First-principles data

[BEEF-vdW] Nb1 Te8 Zr3 (R-3m, no. 166): unit cell volume (hexagonal axes, Z = 3) = 1155 Å³
[GGA-PBEsol] N1 Ni3 (P6322, no. 182): unit cell volume (Z = 2) = 76.03 Å³
[GGA-PBE] cubic perovskite RbCoF3: unit cell volume = 72.75 Å³, number of formula units Z = 1, volume per atom = 14.55 Å³
[GGA-PBEsol] K2PdCl3Br (Amm2): unit cell volume (Z = 2) = 413.9 Å³, volume per atom = 29.57 Å³
[r2SCAN meta-GGA] Hf2 Ni1 P1 (P21/m, no. 11): unit cell volume = 128.7 Å³, number of atoms in the cell = 8, volume per atom = 16.09 Å³
[PET-OMat-S (machine-learned potential)] α-MnSe (Fm-3m) (remark: not the ground state): unit cell volume (Z = 4) = 159.5 Å³
[r²SCAN+U] LiNiPO4 (Cmcm): unit cell volume (Z = 4) = 267.4 Å³
[GGA-PBEsol] Cu3 O4 V1 (I-42m, no. 121): unit cell volume (Z = 2) = 180.1 Å³
[r2SCAN meta-GGA] Cu3VSe2S2 (Cmm2): unit cell volume (16 atoms) = 328.8 Å³, volume per atom = 20.55 Å³
[GGA-PBEsol] Ir1 Pb1 (Cmcm, no. 63): unit cell volume (8 atoms) = 165.6 Å³
[r2SCAN meta-GGA] Cd1 P2 (I4122, no. 98): unit cell volume (Z = 4) = 269.1 Å³, volume per atom = 22.43 Å³
[GAM] Cu1 P1 Si1 Ti1 (P4/nmm, no. 129): unit cell volume (Z = 2) = 98.01 Å³
[r²SCAN+U] LiAlVF6 (P-31c): unit cell volume (18 atoms) = 186.3 Å³, volume per atom = 10.35 Å³
[r²SCAN+rVV10] C3 Sn1 Ti4 (P63/mmc, no. 194): unit cell volume = 198.2 Å³, number of formula units Z = 2
[r2SCAN meta-GGA] V4 W1 (R-3m, no. 166): unit cell volume (hexagonal axes, 15 atoms) = 206.7 Å³
[DFT-LDA] gamma-CuTi-type TiAg: unit cell volume (4 atoms) = 64.27 Å³
[GGA-PBEsol] Br1 Cl1 K2 (P-1, no. 2): unit cell volume (8 atoms) = 262.5 Å³
[HSE06+D3] Sr2SnSe5 (P21212): unit cell volume = 1643 Å³, number of formula units Z = 8
[GGA-PBEsol] In1 Mg2 Na1 S2 Se2 (Fmm2, no. 42): unit cell volume (32 atoms) = 834.6 Å³, volume per atom = 26.08 Å³
[GGA-PBEsol] Se1 Te1 Zn2 (P3m1, no. 156): unit cell volume = 301.2 Å³, number of formula units Z = 3
[r2SCAN meta-GGA] rock-salt CrN (Fm-3m): unit cell volume (8 atoms) = 71.04 Å³
[SCAN+rVV10] Ge1 S3 Sb1 (R3m, no. 160): unit cell volume (hexagonal axes, 15 atoms) = 327.0 Å³
[GGA-PBE] Ge2 Ni4 Pr1 (P42/mnm, no. 136): unit cell volume = 207.9 Å³, number of atoms in the cell = 14, volume per atom = 14.85 Å³
[r²SCAN+rVV10] LiVWO6 (Cm): unit cell volume (18 atoms) = 205.2 Å³, volume per atom = 11.40 Å³
[r2SCAN meta-GGA] Ta6AlSb (Pm-3): unit cell volume = 143.2 Å³, number of atoms in the cell = 8
[GGA-PBEsol] Hf1 O8 V2 Zr1 (P422, no. 89): unit cell volume = 123.0 Å³, number of formula units Z = 1, volume per atom = 10.25 Å³
[r2SCAN meta-GGA] Al1 Ge1 O5 Y1 (Pbam, no. 55): unit cell volume (32 atoms) = 339.1 Å³, volume per atom = 10.60 Å³
[GGA-PBEsol] S1 Se1 Zn2 (P3m1, no. 156): unit cell volume = 248.3 Å³, number of atoms in the cell = 12
[GGA-PBEsol] Cu1 I5 Tl4 (I4/m, no. 87): unit cell volume (Z = 2) = 715.2 Å³, volume per atom = 35.76 Å³
[r2SCAN meta-GGA] Au2 Hg1 In2 Sn1 (R3m, no. 160): unit cell volume (hexagonal axes, 18 atoms) = 433.4 Å³
[BLYP] Ir1 Se2 (Pnma, no. 62): unit cell volume (Z = 8) = 517.9 Å³
[PET-OMat-S (machine-learned potential)] PtCo2NiSi8 (R3m): unit cell volume (hexagonal axes) = 495.9 Å³, number of atoms in the cell = 36